Computed values

Calculations on Pb2SSe (#12) ((001) biaxial strain, ε = -1%) with r2SCAN meta-GGA yield a longest distance from S to its first shell of neighbours of 3.019 Å and a strain normal to the (001) plane of 0.750 %. Calculations on Ag2Al2Se2TeS (#1) (6 GPa) with r2SCAN meta-GGA yield a longest distance from S to its first shell of neighbours of 2.495 Å and a change in volume of -9.566 %.